First-principles data

When C3Nb2Zr [P-3m1, trigonal] is calculated with anisotropic Eliashberg theory in r2SCAN, the anisotropic Migdal–Eliashberg critical temperature Tc (r²SCAN, SOC-corrected where applicable) is 8.1 K.